{"compound": "monoclinic RbK3Na2Cl6", "space_group": "C2/m", "method": "r²SCAN", "Eg (r2SCAN, no SOC) [eV]": 5.73}
{"compound": "monoclinic C2H6Zn", "space_group": "P21/c", "system": "under an applied pressure of 2 GPa", "method": "HSE06+BSE", "Eb^exc of the direct-exciton ground state [eV]": 1.071, "lowest dipole-allowed exciton energy [eV]": 4.937, "BSE refractive index at 589 nm": 1.971}
{"compound": "hexagonal lanthanum sesquioxide", "system": "(Ge_La + Ge_La) complex", "method": "HSE", "remark": "some electrons of Ge_La–Ge_La(-4) may be the host's own; Ge_La–Ge_La(-4) may not be converged; the host may rearrange around Ge_La–Ge_La(-4)", "total magnetic moment in charge state -4 [μB]": 0}
{"compound": "rhombohedral Ba4CeS6", "space_group": "R-3c", "method": "r²SCAN+rVV10", "hole effective mass in the ab plane [m_0]": 2.9, "mh* (∥ c) [m_0]": 5.1}
{"compound": "tetragonal ErB2C2", "space_group": "P4/mbm", "method": "r²SCAN with spin–orbit coupling", "remark": "The undoped crystal's own electrons and holes change the coefficient by 10 μV/K or more up to 10²¹ per cm³ at 300 K, up to 10²¹ at 600 K and up to 10²¹ at 900 K, and the second set's often at heavier doping and lower temperature too. Those values, of which some even have their sign reversed, hang on the overlap, and on giving electrons and holes the same relaxation time. r2SCAN can close a real gap. In the DFT code and without spin-orbit coupling, HSE06 gives these bands no gap", "undoped conductivity σ divided by scattering time τ at room temperature [×10¹⁸ per Ω m s]": 580, "undoped conductivity σ divided by scattering time τ at 600 K [×10¹⁸ per Ω m s]": 570, "undoped conductivity σ divided by scattering time τ at 900 K [×10¹⁸ per Ω m s]": 570}
{"compound": "HgInUCl6", "space_group": "P-31c", "method": "r²SCAN+rVV10", "enthalpy of formation [eV per atom]": -1.50}
{"compound": "Sr6NiRu2O12", "space_group": "C2/m", "method": "r²SCAN+U", "hole effective mass along b [m_0]": 2.7, "effective hole mass along a direction tilted 26° from the normal to the a–b plane [m_0]": 27}
{"compound": "half-Heusler TiNiGe", "method": "HSE", "calculated VBM–CBM gap [eV]": 0.85}
{"compound": "orthorhombic SrThBr6", "space_group": "Pmma", "system": "Br_i", "method": "r²SCAN+rVV10 with HSE06 band edges", "PL band width W(300 K) for hole capture by the -1 state [eV]": 0.46}
{"compound": "polar orthorhombic hafnium(IV) oxide", "space_group": "Pca21", "system": "-4.5% strain along [001], no Poisson relaxation", "method": "GGA-PBEsol", "total energy per atom referenced to zero strain [meV atom⁻¹]": 27.39, "stress along the uniaxial loading direction (positive for tension) [GPa]": -16.69}
{"compound": "monoclinic CuHg2GaTe3S", "space_group": "Cm", "method": "PET-OMat-S (machine-learned potential)", "bulk modulus K [GPa]": 43}
{"compound": "monoclinic AuGaS2", "space_group": "Cc", "method": "r²SCAN", "principal EFG component Vzz at the Ga site [×10²¹ V/m²]": -2.66, "quadrupole asymmetry parameter for gallium": 0.98, "Ga quadrupolar coupling constant CQ (absolute value) [MHz]": 11.0, "highest nuclear quadrupole resonance frequency of gallium [MHz]": 6.31}
{"compound": "tetragonal copper(I) ferrite", "space_group": "I41cd", "method": "r²SCAN+U", "D_calc [g/cm^3]": 4.17, "decomposition energy ΔEd (compound minus competing phases) [meV atom⁻¹]": 194, "experimental value": "CuFeO2 (delafossite, R-3m): density = 5.503 g/cm³ (calculated from lattice constants, X-ray cell)"}
{"compound": "tetragonal K3Ca2H7", "space_group": "I4/mmm", "method": "r²SCAN", "E(VB) − E(VB−1) [eV]": 0.01}
{"compound": "tetragonal YMgIn2", "space_group": "I-42m", "system": "partner: Mg(0001), face: (1 0 1)", "method": "r²SCAN", "W_adh with Mg(0001) (DFT, r²SCAN) [J/m2]": 1.05, "r2SCAN wetting ratio with Mg(0001)": 0.86, "interfacial energy with Mg(0001) (r2SCAN) [J/m2]": 0.38}
{"compound": "Ni6CuGa5", "space_group": "Cmmm", "method": "r²SCAN", "mean Ni Bader volume [Å^3]": 11.9, "mean Cu Bader volume [Å^3]": 11.3, "mean Ga Bader volume [Å^3]": 11.7}